Simulation summary

1. B1 Rh3 Sn1 (I4/mcm): r²SCAN electric field gradient V_zz at Sn -10.6 ×10²¹ V/m², electric field gradient asymmetry η at the tin nucleus 0.00, electric field gradient V_zz at B 0.21 ×10²¹ V/m², electric field gradient asymmetry η at the boron nucleus 0.00, B quadrupolar coupling constant C_Q (absolute value) 0.208 MHz, highest NQR transition frequency for B 0.104 MHz
2. Pd13 Se2 (P-1): r²SCAN bulk modulus B 139 GPa